Simulation summary

We ran r²SCAN + SOC on holes in Ag3AsO4 in C2/c (remark: The undoped crystal's own electrons and holes change the coefficient by 10 μV/K or more up to 10¹⁹ per cm³ at 600 K and up to 10²⁰ at 900 K, and the second set's often at heavier doping and lower temperature too. Those values, of which some even have their sign reversed, hang on the gap, and on giving electrons and holes the same relaxation time. r2SCAN usually makes a gap too narrow. HSE06 gives these bands a gap of 1.28 eV) and found that its Seebeck coefficient at 600 K (doping 1e+18 per cm³) is -210 μV/K, its Seebeck coefficient at 600 K (doping 1e+19 per cm³) is 151 μV/K, its Seebeck coefficient at 600 K (doping 1e+20 per cm³) is 318 μV/K and its Seebeck coefficient at 600 K (doping 1e+21 per cm³) is 135 μV/K.

We ran r²SCAN on TbPS in #62 and found that its vibrational free energy (50 K) is 39 meV/atom, its vibrational free energy (100 K) is 37 meV/atom, its vibrational free energy (200 K) is 21 meV/atom, its vibrational free energy (298 K) is -4 meV/atom, its vibrational free energy (600 K) is -122 meV/atom and its vibrational free energy (1000 K) is -337 meV/atom.

When TaNb3B4O16 in #115 (temperature: 300) is calculated with r²SCAN, the lattice thermal conductivity in its best direction at 300 K by the Boltzmann equation in r2SCAN is 39.10 W/(m K), the mean lattice thermal conductivity with one isotope of each element at 300 K by the Boltzmann equation in r2SCAN is 33.22 W/(m K), the share of the heat-carrying phonons' scattering that is by four-phonon collisions at 300 K by the Boltzmann equation in r2SCAN is 2.2 %, the free path beyond which half of the heat is carried at 300 K by the Boltzmann equation in r2SCAN is 148.1 nm, the lattice thermal conductivity along a at 300 K by the Boltzmann equation in r2SCAN is 30.06 W/(m K) and the lattice thermal conductivity along b at 300 K by the Boltzmann equation in r2SCAN is 30.06 W/(m K).

We ran r²SCAN on RhPtSb2 in #164 and found that its interband ε2 (3 eV) is 8.5 and its interband ε2 (5 eV) is 10.